First-principles data

lithium silver hydride (Li<sub>3</sub>AgH<sub>2</sub>) [P-3m1] by r²SCAN, from the optical spectrum → plasma energy of the free electrons 4.98 eV
GaSb, doped with 10^20.15 cm⁻³ Zn, grown at 700 °C with anion share 1 by VASP (PBEsol) → log10 of the holes per cm³ 20.15, acceptor level 0.0105 eV, supersaturation -0.513 eV
InBN<sub>2</sub> [P-4m2], (001) biaxial strain, ε = -3% by GW (G0W0@PBE) → calculated band gap 1.4 eV
Al<sub>4</sub>Si<sub>7</sub>P<sub>5</sub> [P-4m2] by DFT (PBEsol) → mean linear thermal expansion at 300 K in the full quasi-harmonic approximation by PBEsol 2.9 10⁻⁶/K, share of the other modes' expansion at 300 K that stiffening modes cancel, by PBEsol 43 %
Li-Pb-Sn compound LiPbSn<sub>2</sub> [P4/mmm] by PBEsol with the coupling to phonons → Sommerfeld coefficient γ 6.58 mJ/(mol K²)
MgFe2O4 [Fd-3m] by r²SCAN+U → spin polarisation of a current along its best direction 0.0 %, largest altermagnetic splitting 0.00 eV, mean altermagnetic splitting 0.000 eV, lead of the best altermagnetic order over the best other -15.1 meV per magnetic atom
potassium tin bromide (KSnBr<sub>5</sub>) [R32] by r²SCAN+rVV10 → density 4.02 g/cm³, energy above competing phases 47 meV/atom, cohesive energy 2.78 eV/atom
body-centered cubic niobium, under 4 GPa pressure by LDA (VWN) → density of states within about 0.2 eV of the Fermi level 1.502 states/eV per atom, mean Fermi velocity 5.708 10⁵ m/s